DFT-r2SCAN gives MgZrAu6 in C2/m a smallest gold–gold separation d_min of 2.90 Å, a nearest-neighbour Mg–Au distance of 2.91 Å and a nearest-neighbour Zr–Au distance of 2.92 Å.
r2SCAN+U+rVV10 predicts that LiTl2MnBr6 in P2_1/c has a principal EFG component V_zz at the Mn site of -1.28 ×10²¹ V/m², an EFG asymmetry parameter η at the Mn site of 0.32, a magnitude of e²qQ/h at the Mn site of 10.2 MHz and a highest ν_NQR(Mn) of 3.01 MHz.